DFT results

## CsBe$_{4}$P$_{3}$ [P4/mmm, No. 123]
r2SCAN meta-GGA results
density: 3.18 g/cm³
energy above competing phases: -29 meV/atom
cohesive energy: 3.72 eV/atom

## Ba$_{2}$Te$_{3}$ [P$\bar{1}$, No. 2]
PBEsol, harmonic results
lowest optical phonon at Γ (negative if imaginary) by PBEsol: 41 cm⁻¹
highest phonon at Γ without the LO shift by PBEsol: 115 cm⁻¹
lowest phonon among the waves that double the cell (negative if imaginary) by PBEsol: 9 cm⁻¹
top of the phonon spectrum by PBEsol: 144 cm⁻¹

## CdHg3ZnTe5 [R3m], (11-20) surface, 4.5 Å film
BEEF-vdW results
remark: doubtful: it includes the strain energy of another functional's geometry
surface energy: 0.13 J/m²

## MgMnPt$_{4}$Au$_{2}$N$_{2}$ [I4/mmm, No. 139]
PET-OMat-S (machine-learned potential) results
remark: not the ground state
bulk modulus: 169 GPa

## CsMgAuS$_{2}$ [Cmme, No. 67]
r2SCAN+rVV10 results
volume: 26.5 Å³ per atom

## C20H4F10O6 [P21/c], Cl on F's site, site 4e at 0.1 0.03 0.67, in the growth that favours it most
r2SCAN+rVV10 with HSE06 band edges results
formation energy with Fermi level at valence band top (charge 0): 0.08 eV

## Hf$_{4}$SnGeN$_{2}$ [P$\bar{6}$m2, No. 187]
r2SCAN meta-GGA results
unscreened plasma energy of free electrons: 5.77 eV
least unscreened plasma energy over polarisations: 3.53 eV
lowest plasmon: 16.81 eV
plasmonic quality −ε1/ε2 at 633 nm: 0.01
sunlight absorbed by an opaque piece: 38 %
daylight through a 10 nm film: 24 %

## TiGeO4 [P21/c], Al on Ge's site
r2SCAN with HSE06 band edges results
transition level above valence band (0/-1): 0.29 eV
transition level below conduction band (0/-1): 2.93 eV

## Ca$_{2}$Rh$_{3}$P$_{3}$ [Pmmn, No. 59]
r2SCAN meta-GGA results
remark: metallic, and in good metals electrons carry most of the heat
bulk over shear modulus: 1.93
longitudinal sound speed: 6.17 km/s
transverse sound speed: 3.42 km/s
mean sound speed: 3.80 km/s
Debye temperature: 443 K
minimum lattice thermal conductivity: 1.1 W/(m K)

## C$_{12}$H$_{8}$MnN$_{4}$S$_{2}$ [C2/c, No. 15]
HSE06 hybrid DFT results
electronic permittivity: 3.21
refractive index: 1.79
birefringence: 0.322
reflectance below the gap: 0.081
electronic polarisability: 31.9 Å³ per formula unit

## α-SnSe, interstitial hydrogen atom, growth conditions most conducive to defect formation
r2SCAN+rVV10 with HSE06 band edges results
formation energy with Fermi level at valence band top (charge +1): 1.05 eV
formation energy with Fermi level at valence band top (charge -1): 2.52 eV

## wurtzite-derived Mg$_{2}$PN$_{3}$
the study of doping limits (r2SCAN, against HSE06's band edges) results
n-type doping limit below the conduction-band bottom: 1.30 eV
p-type doping limit above the valence-band top: -0.01 eV
lower doping limit: -0.01 eV

## Cr$_{2}$AlC MAX phase [P6$_{3}$/mmc, No. 194]
r2SCAN meta-GGA results
volume: 11.3 Å³ per atom

## Tl$_{5}$GaCl$_{8}$ [F$\bar{4}$3m, No. 216]
r2SCAN+rVV10 results
field gradient Vzz (Ga): 0.00 ×10²¹ V/m²

## SrGa$_{2}$O$_{4}$ [P2$_{1}$, No. 4]
r2SCAN meta-GGA results
strongest Raman line: 487 cm-1
strongest Raman line percent of area: 19
strongest Raman line efficiency: 42 ×10⁻⁹ per cm per sr
total Raman efficiency: 220 ×10⁻⁹ per cm per sr
mean electronic permittivity: 3.17

## NbCoRu$_{2}$ [P4/mmm, No. 123]
r2SCAN+SOC results
orbital moments (spins along b, Co): 0.070 μB
orbital moments (spins along a, Co): 0.071 μB